DFT results

RhRuSr8O12 (R-3); DFT-PBEsol; volume of the unit cell (hexagonal axes) 957.3 Å³; number of atoms in the cell 66; volume per atom 14.50 Å³
CaTaN2 (R-3m); r²SCAN+D3(BJ); volume of the unit cell (hexagonal axes) 142.5 Å³; number of formula units Z 3; volume per atom 11.88 Å³
In3AlAs4 (Pmm2); DFT-PBEsol; volume of the unit cell 213.5 Å³; number of formula units Z 1; volume per atom 26.69 Å³
MnSb4S7 (C2/m); r²SCAN+rVV10; volume of the unit cell 566.6 Å³; number of atoms in the cell 24
Ba4AsBiO (I4mm); PET-OMAD-S (machine-learned potential); volume of the unit cell 486.0 Å³; number of atoms in the cell 14
Al4PNSb2 (Amm2); DFT-PBEsol; volume of the unit cell 333.2 Å³; number of atoms in the cell 16; volume per atom 20.83 Å³
GaSc2N3 (I4/mmm); DFT-PBEsol; volume of the unit cell (Z = 2) 128.0 Å³; volume per atom 10.67 Å³
RuCoCaGe2 (I-4m2); optB88-vdW; volume of the unit cell (Z = 2) 175.5 Å³
Zr3Ir (I-42m); DFT-r2SCAN; volume of the unit cell 665.3 Å³; number of atoms in the cell 32
Hf3CN2 (P2/m); DFT-r2SCAN; volume of the unit cell 141.6 Å³; number of formula units Z 2
Al2B3As3P2 (Cm); DFT-PBEsol; volume of the unit cell 319.2 Å³; number of formula units Z 2
Mn5KO10 (P-1); r²SCAN+U; volume of the unit cell 377.6 Å³; number of formula units Z 2
B1 AgBr; r²SCAN+rVV10; volume of the unit cell 188.6 Å³; number of formula units Z 4
TaCo2Al (P4/mmm); DFT-PBEsol; volume of the unit cell (Z = 1) 51.16 Å³
AgTaO3 (R3c); DFT-PBE; volume of the unit cell (hexagonal axes, Z = 6) 373.8 Å³
Ge2Sc2Se2Te3 (Cm); DFT-PBEsol; volume of the unit cell 465.7 Å³; number of formula units Z 2
InAlP2 (P3m1); GFN1-xTB (tight binding); volume of the unit cell 95.25 Å³; number of atoms in the cell 4
BiSbGeO5 (Cm); DFT-PBEsol; volume of the unit cell (Z = 4) 456.7 Å³
CaSr5O6 (C2/m); DFT-HSE06; volume of the unit cell 397.4 Å³; number of formula units Z 2
Ba2Mn(AsO4)2 (P21/c); r²SCAN+U; volume of the unit cell 843.4 Å³; number of atoms in the cell 52
TiHfNS (P-3m1); MACE-MPA-0 (machine-learned potential); volume of the unit cell (Z = 2) 107.3 Å³
In8AgCuMn2 (P422); MACE-MPA-0 (machine-learned potential); volume of the unit cell 258.0 Å³; number of atoms in the cell 12
AlClBr2 (P1); HSE06+D3(BJ); volume of the unit cell 198.5 Å³; number of formula units Z 2; volume per atom 24.81 Å³
Mg3BeO4 (P3m1); MACE-MPA-0+D3(BJ) (machine-learned potential); volume of the unit cell 86.31 Å³; number of formula units Z 1
NiCoSi4 (P4/mmm); DFT-PBE; volume of the unit cell 77.96 Å³; number of atoms in the cell 6
Nb8Sr3CsO16 (Pm); DFT-r2SCAN; volume of the unit cell (Z = 1) 392.3 Å³
Mg2Ge (P-62m); DFT-r2SCAN; volume of the unit cell (9 atoms) 178.9 Å³
Mo2TaSe4S2 (R3m); r²SCAN+rVV10; volume of the unit cell (hexagonal axes) 545.7 Å³; number of formula units Z 3
ScRh4Ga3 (R-3m); vdW-DF-cx; volume of the unit cell (hexagonal axes) 342.3 Å³; number of atoms in the cell 24
GaTlSeTe (P63mc); PBE+D3(BJ); volume of the unit cell (8 atoms) 238.9 Å³
BiIn2GaO6 (R3); MACE-MPA-0 (machine-learned potential); volume of the unit cell (hexagonal axes, Z = 3) 398.5 Å³
ordered Ge0.4Si0.6 (R3m); GFN1-xTB (tight binding); volume of the unit cell (hexagonal axes, 30 atoms) 684.8 Å³